Simulation summary

In0.1875Ga0.8125As0.6875Sb0.3125/Al0.5625Ga0.4375As0.375Sb0.625 interface, coherently strained to (001)-oriented InP / HSE06 + SOC / conduction band offset ΔEc (positive if lower in In0.1875Ga0.8125As0.6875Sb0.3125) 0.795 eV / valence band offset ΔEv (positive if lower in Al0.5625Ga0.4375As0.375Sb0.625) 0.00571 eV / calculated energy gap of In0.1875Ga0.8125As0.6875Sb0.3125 0.569 eV / calculated energy gap of Al0.5625Ga0.4375As0.375Sb0.625 1.37 eV
LaAlO3/CaSn0.75Ge0.25O3 on LaAlO3(001) / a dielectric-dependent hybrid + SOC (remark: this method failed a lab check: barrier for electrons) / conduction band offset ΔEc (positive if lower in LaAlO3) -0.947 eV
GaSb/Al0.875Ga0.125Sb on GaSb(001) / HSE06 + SOC / conduction band offset ΔEc (positive if lower in GaSb) 0.413 eV / valence band offset ΔEv (positive if lower in Al0.875Ga0.125Sb) 0.391 eV / calculated energy gap of GaSb 0.589 eV / calculated energy gap of Al0.875Ga0.125Sb 1.394 eV
Cd0.5Mg0.5Se0.5Te0.5/Cd0.5Mg0.5Te interface, coherently strained to (001)-oriented Cd0.5Mg0.5Se0.5Te0.5 / HSE06 + SOC / conduction band offset ΔEc (positive if lower in Cd0.5Mg0.5Se0.5Te0.5) 0.443 eV / valence band offset ΔEv (positive if lower in Cd0.5Mg0.5Te) -0.391 eV / calculated energy gap of Cd0.5Mg0.5Se0.5Te0.5 2.01 eV / calculated energy gap of Cd0.5Mg0.5Te 2.06 eV